First-principles data

RhPtSn2 (space group P-3m1) was studied in DFT-r2SCAN, where its first-neighbor distance r(Rh–Sn) equals 2.69 Å and its first-neighbor distance r(Pt–Sn) equals 2.74 Å.
AuPt₂S₄ (space group P2/m, monoclinic) was studied in r²SCAN shifted to the HSE06 gap, where its long-wavelength limit of the optical refractive index n_∞ equals 3.81, its ε_∞ equals 14.5, its n(589 nm) equals 4.68, its long-wavelength Δn equals 0.276, its birefringence at a wavelength of 589 nm equals 0.332 and its photon energy at which the direct absorption coefficient reaches 1 μm⁻¹ equals 1.49 eV.
Within r²SCAN+rVV10, Bi₅Ca₈S (space group I4̄, tetragonal) is found to have a N(E_F) of 0.45 per eV per atom.
Within r²SCAN+rVV10, the LiYF₄(112) (scheelite structure)–Zr(0001) interface (remark: this method failed a lab check: a work of adhesion's change between two substrates) is found to have a separation work of 0.970 J/m2, a work of adhesion (lesser of the work of separation and twice the metal surface energy) of 0.966 J/m2 and a θ_c of 120 °.